Calculations on Vac_{Se} in tetragonal ordered BeTe0.5Se0.5 [I-42d] with HSE06 yield a (+2/+1) double donor level above the valence band of 1.45 eV, a (+2/+1) double donor level below the conduction band of 1.51 eV, a (+1/0) donor level above the valence band of 1.47 eV, a (+1/0) donor level below the conduction band of 1.48 eV, a (0/-2) transition level above the valence band of 2.55 eV and a (0/-2) transition level below the conduction band of 0.40 eV.

Calculations on orthorhombic Cu3Zn [Imm2] with r2SCAN yield an optical dielectric constant (real part, 633 nm) of -20 and an imaginary permittivity ε″ at 633 nm of 10.

With r2SCAN, we obtain for monoclinic Zr2PdSb [P2_1/m] a minimum palladium–antimony bond distance d_min of 2.73 Å, a minimum zirconium–palladium bond distance d_min of 2.73 Å and a minimum zirconium–antimony bond distance d_min of 2.91 Å.

Calculations on rhombohedral PdNi5Te6Se2 [R3m] (-1% biaxial strain in the (0001) plane) with GAM yield a D(E) averaged from about 0.4 eV below to about 0.4 eV above E_F of 0.622 states/eV per atom.

Calculations on trigonal CaGeIrO6 [P-31c] (at 600 K) with r2SCAN yield a κ_ph ∥ a of 5.8 W/mK, a phonon thermal conductivity along b of 5.8 W/mK and a κ_ph ∥ c of 2.1 W/mK.

With r²SCAN+rVV10, we obtain for a HfO2(010) (Pbca)/cubic AlP(110) stack an interface separation energy of 2.02 J/m², a minimum distance across the interface d_min of 1.79 Å and an interface dipole potential of -0.84 eV.

Calculations on orthorhombic Rb2Li3AlO4 [Ibam] with r2SCAN yield a shear modulus of 29.9 GPa, a Young's modulus (Y) of 75.5 GPa, a Poisson's ratio of 0.26, a mass density of 3.55 g/cm3, a bulk modulus −V(∂P/∂V) of 52.4 GPa and an A_U of 3.1.

With PBEsol, we obtain for cubic CrCu3 [Pm-3m] (remark: not the ground state) a D(E) averaged from about 0.2 eV below to about 0.2 eV above E_F of 0.620 states/eV per atom, an average band velocity magnitude at E_F of 3.988 10⁵ m/s, a spin polarization near the Fermi level of 1.15 %, a G_Hill of 53.16 GPa, a Young's modulus (Voigt–Reuss–Hill average) of 142.1 GPa and a single-crystal elastic constant C11 of 184.1 GPa.

With r²SCAN+rVV10, we obtain for In4SnSe7 [Pmn21] a Sn-site V_zz of -13.8 ×10²¹ V/m² and an asymmetry parameter of the electric field gradient at Sn of 0.48.

With r²SCAN+rVV10, we obtain for tetragonal Ba2SrGaO [P4/mmm] a number of 5p electrons per barium atom in filled states of 5.9, an occupied Ba 5p band center relative to the Fermi level of -13.96 eV, a number of 4s electrons per gallium atom in filled states of 1.7, an occupied Ga 4s band center relative to the Fermi level of -5.27 eV, a number of 4p electrons per gallium atom in filled states of 3.3 and an occupied Ga 4p band center relative to the Fermi level of -0.72 eV.

Calculations on tetragonal ordered Hf0.5Zr0.5Ga [I-4m2] with r2SCAN (remark: metallic, and in good metals electrons carry most of the heat) yield a bulk modulus divided by modulus of rigidity of 1.51, a compressional wave velocity of 5.17 km/s, a transverse elastic wave velocity v_t of 3.06 km/s, a Debye-averaged speed of sound of 3.39 km/s, a Debye temperature T_D of 380 K and a lower limit of lattice thermal conductivity of 0.89 W/mK.

Calculations on tetragonal Nb2Pd3Cu [P4/mmm] with r2SCAN yield an Im ε_inter at ħω = 3 eV of 15 and an Im ε_inter at ħω = 5 eV of 8.9.

With r²SCAN+rVV10, we obtain for monoclinic AmO2(H2AsO4)2·H2O [C2/c] an As-site V_zz of -5.05 ×10²¹ V/m², an asymmetry parameter of the electric field gradient at As of 0.49, an As quadrupolar coupling constant C_Q (absolute value) of 38.0 MHz and a max. NQR freq. (As) of 19.7 MHz.

Calculations on RuIrGaAl [F-43m] with r2SCAN yield a reflectance at 450 nm of 40 %, a reflectance at 550 nm of 37 %, a reflectance at 633 nm of 29 % and a reflectance at 650 nm of 28 %.

Calculations on orthorhombic TaNb2 [Cmcm] with PET-OMAD-S (machine-learned potential) yield a lowest zone-center optical phonon frequency (negative if imaginary) of 76.60 cm-1.

Calculations on γ-Si3N4 [Fd-3m] (+3% biaxial strain in the (111) plane) with r2SCAN yield a median of the optical transition energies of 10.45 eV, an E(ε) − E(0) of 36.66 meV per atom and a mean biaxial stress (tension positive) of 22.76 GPa.